{"formula": "Y6SbO12", "sg": "R-3", "case": "121Sb Mössbauer spectrum", "xc": "r2SCAN", "Sb isomer shift relative to InSb [mm/s]": 7.95, "quadrupole coupling eQV_zz at the Sb site [mm/s]": -2.78, "EFG Vzz (Sb) [×10²¹ V/m²]": 6.34, "(Vxx − Vyy)/Vzz at the Sb site": 0.00}
{"formula": "La3SbN", "sg": "P4/mbm", "case": "121Sb Mössbauer spectrum", "xc": "r2SCAN+rVV10", "Sb isomer shift relative to InSb [mm/s]": 1.58, "quadrupole coupling eQV_zz at the Sb site [mm/s]": -1.65, "EFG Vzz (Sb) [×10²¹ V/m²]": 3.77, "(Vxx − Vyy)/Vzz at the Sb site": 0.38}
{"formula": "Mg2Rh5B2Sb", "sg": "P4/mbm", "case": "121Sb Mössbauer spectrum", "xc": "r2SCAN", "Sb isomer shift relative to InSb [mm/s]": 2.83, "quadrupole coupling eQV_zz at the Sb site [mm/s]": -9.23, "EFG Vzz (Sb) [×10²¹ V/m²]": 21.0, "(Vxx − Vyy)/Vzz at the Sb site": 0.00}
{"formula": "Ti2OsPdSb2", "sg": "I-42d", "case": "121Sb Mössbauer spectrum", "xc": "r2SCAN", "Sb isomer shift relative to InSb [mm/s]": 2.66, "quadrupole coupling eQV_zz at the Sb site [mm/s]": 1.26, "EFG Vzz (Sb) [×10²¹ V/m²]": -2.87, "(Vxx − Vyy)/Vzz at the Sb site": 0.96}
{"formula": "La4GeSb2", "sg": "I-42d", "case": "121Sb Mössbauer spectrum", "xc": "r2SCAN+rVV10", "Sb isomer shift relative to InSb [mm/s]": 1.24, "quadrupole coupling eQV_zz at the Sb site [mm/s]": -2.84, "EFG Vzz (Sb) [×10²¹ V/m²]": 6.48, "(Vxx − Vyy)/Vzz at the Sb site": 0.91}
{"formula": "Nb5ZnSb2", "sg": "I4/mcm", "case": "121Sb Mössbauer spectrum", "xc": "r2SCAN", "Sb isomer shift relative to InSb [mm/s]": 2.66, "quadrupole coupling eQV_zz at the Sb site [mm/s]": -5.91, "EFG Vzz (Sb) [×10²¹ V/m²]": 13.5, "(Vxx − Vyy)/Vzz at the Sb site": 0.31}
{"formula": "ErPdSb", "sg": "F-43m", "case": "121Sb Mössbauer spectrum", "xc": "r2SCAN", "Sb isomer shift relative to InSb [mm/s]": 1.90, "quadrupole coupling eQV_zz at the Sb site [mm/s]": 0.00}
{"formula": "YCo4Sb2", "sg": "P4_2/mnm", "case": "121Sb Mössbauer spectrum", "xc": "r2SCAN", "Sb isomer shift relative to InSb [mm/s]": 2.51, "quadrupole coupling eQV_zz at the Sb site [mm/s]": -4.71, "EFG Vzz (Sb) [×10²¹ V/m²]": 10.8, "(Vxx − Vyy)/Vzz at the Sb site": 0.74}